Simulation summary

Within PET-OMAD-S (machine-learned potential), Ga5P2As3 (I-4m2, tetragonal) is found to have a unit cell volume of 432.5 Å³ and a number of formula units Z of 2. Ti4PbSn (P-6m2, hexagonal) was studied in SevenNet-0 (machine-learned potential), where its volume of the unit cell (6 atoms) equals 113.4 Å³ and its volume per atom equals 18.90 Å³. Ti (Im-3m, cubic) was studied in AM05, where its unit cell volume (2 atoms) equals 33.41 Å³. Mg4Te3S (Amm2, orthorhombic) was studied in DFT-PBEsol, where its unit cell volume (16 atoms) equals 504.3 Å³. Within DFT-PBE, GaAl3N4 (R-3m, rhombohedral) is found to have a volume of the conventional unit cell (hexagonal axes, 24 atoms) of 210.1 Å³ and a volume per atom of 8.755 Å³. Ag3Pt5 (Amm2, orthorhombic) was studied in PET-OMAD-S (machine-learned potential), where its cell volume V (16 atoms) equals 248.7 Å³. Hf3SnO2(AsO4)4 (C2/m, monoclinic) was studied in DFT-r2SCAN, where its unit cell volume equals 1439 Å³ and its number of formula units Z equals 4. Within r²SCAN+D3(BJ), β-ZrNCl is found to have a cell volume V (hexagonal axes) of 310.0 Å³ and a number of formula units Z of 6.